{"formula": "cesium cerium ytterbium fluoride (CsCeYbF6)", "sg": "F-43m, #216", "xc": "r2SCAN+U", "maximum on-site magnetic moment [μB]": 1.04, "magnetic polarization J [T]": 0.06, "energy gain of the FM state over the most stable alternative spin configuration [meV per magnetic atom]": 2}
{"formula": "Na2Ga2O7B2", "sg": "P-31c, #163", "xc": "r²SCAN", "mass density [g/cm³]": 3.33, "energy above the convex hull of competing phases [meV/atom]": 30, "cohesion energy [eV atom⁻¹]": 5.37}